According to PBE+U, Eu2YNi9Ga6 (P6/mmm, #191) has a cell volume (Z = 1) of 280.1 Å³.
According to PET-OMAD-S (machine-learned potential), MoSi (P4/nmm, #129) has a cell volume (4 atoms) of 55.05 Å³.
At the PBEsol level, 2H-AlN shows a cell volume (Z = 2) of 41.84 Å³ and a volume per atom of 10.46 Å³.
At the r2SCAN level, Bi6O5F8 (P1, #1) shows a cell volume (Z = 1) of 283.3 Å³.
At the PBEsol level, chalcostibite CuSbS2 shows a cell volume (16 atoms) of 320.0 Å³.
According to r2SCAN, NbPd2 (Cmcm, #63) has a cell volume of 188.0 Å³, a number of formula units Z of 4 and a volume per atom of 15.67 Å³.
According to PBEsol, Ga2AlSbAs2 (I-4m2, #119) has a cell volume (12 atoms) of 295.0 Å³.
According to r2SCAN, Ti2O (Cmcm, #63) has a cell volume of 295.4 Å³ and a number of atoms in the cell of 24.
At the PBEsol level, In5NAs3Sb (R3m) shows a cell volume (hexagonal axes) of 799.4 Å³, a number of formula units Z of 3 and a volume per atom of 26.65 Å³.
According to r2SCAN+U, CrRuO4 (I4_1md, #109) has a cell volume of 245.3 Å³ and a number of formula units Z of 4.
According to PBEsol, HgZrF6 (R-3, #148) has a cell volume (hexagonal axes) of 451.1 Å³ and a number of atoms in the cell of 24.
At the MS2 level, NbRhPb (F-43m, #216) shows a cell volume (12 atoms) of 240.4 Å³ and a volume per atom of 20.03 Å³.
At the r2SCAN level, HfZrCu3 (Cmcm, #63) shows a cell volume (20 atoms) of 317.4 Å³.
At the PBEsol level, ScHfFe4 (F-43m, #216) shows a cell volume (Z = 4) of 322.4 Å³.
At the r2SCAN level, Co6B (P2_1/m, #11) shows a cell volume of 703.5 Å³, a number of atoms in the cell of 70 and a volume per atom of 10.05 Å³.
According to r2SCAN, SiTeS (I2_12_12_1, #24) has a cell volume (12 atoms) of 344.0 Å³.
At the PET-MAD-S 1.6 (machine-learned potential) level, MgBeSi2As4 (I-4, #82) shows a cell volume of 339.0 Å³ and a number of atoms in the cell of 16.
According to SCAN, La3AlO (Pm-3m) has a cell volume of 127.0 Å³ and a number of formula units Z of 1.
According to r2SCAN+rVV10, Fr2PtSe2 (Immm) has a cell volume of 328.3 Å³, a number of formula units Z of 2 and a volume per atom of 32.83 Å³.
According to PET-OMat-S (machine-learned potential), SiO2 (Pnma, #62) has a cell volume (12 atoms) of 144.6 Å³.
At the r2SCAN level, InBr3 (R-3m, #166) shows a cell volume (hexagonal axes) of 6291 Å³ and a number of atoms in the cell of 144.
At the r2SCAN level, Au4SnSb (C2/m) shows a cell volume of 254.6 Å³, a number of atoms in the cell of 12 and a volume per atom of 21.22 Å³.
At the r2SCAN level, Ni8GaAl (Amm2) shows a cell volume (20 atoms) of 218.2 Å³ and a volume per atom of 10.91 Å³.
At the MACE-MPA-0 (machine-learned potential) level, 2H-YCuO2 (P6_3/mmc, #194) shows a cell volume of 127.0 Å³, a number of formula units Z of 2 and a volume per atom of 15.88 Å³.
At the r2SCAN level, W2Mo (P-3m1) shows a cell volume of 47.46 Å³ and a number of formula units Z of 1.
At the r2SCAN level, FeGa2Al (Cmmm, #65) shows a cell volume (32 atoms) of 493.8 Å³.
At the SCAN level, D019 Sc3In shows a cell volume (8 atoms) of 183.2 Å³.
According to r2SCAN+rVV10, KCd(OCN)3 (Pnma, #62) has a cell volume of 656.5 Å³ and a number of formula units Z of 4.
According to r2SCAN, Sc3FeSi3 (Pnma, #62) has a cell volume (28 atoms) of 471.5 Å³.
According to rSCAN, InCuSb (F-43m, #216) has a cell volume of 266.7 Å³ and a number of formula units Z of 4.
According to PBE+D3(BJ), CdSnO2 (P4mm, #99) has a cell volume (Z = 1) of 68.07 Å³ and a volume per atom of 17.02 Å³.
At the r2SCAN level, Y4Pt4GaSn (P4/m, #83) shows a cell volume of 215.4 Å³, a number of formula units Z of 1 and a volume per atom of 21.54 Å³.